Simulation summary

triclinic Ag₃Ca₂F₁₃ (space group P1̄), spin polarization neglected / DFT (r2SCAN) / theoretical minimum direct band gap: 1.83 eV
monoclinic gallium antimonate (space group P2/c) / hybrid DFT (HSE06) / theoretical minimum direct band gap: 3.34 eV